Calculated properties

Compound, Space group, Functional, Result
Tl₂AgSb, "Amm2, No. 38", DFT-r2SCAN, volume of the unit cell (Z = 2) 233.8 Å³; volume per atom 29.22 Å³
NbCoNi₂Al₂, "Amm2, No. 38", DFT-PBEsol, volume of the unit cell (12 atoms) 150.5 Å³
FeAl₄, "I4/m, No. 87", DFT-PBEsol, volume of the unit cell 138.1 Å³; number of atoms in the cell 10
HfZr₅Ga₂O₂, "Amm2, No. 38", SOGGA, volume of the unit cell 326.5 Å³; number of atoms in the cell 20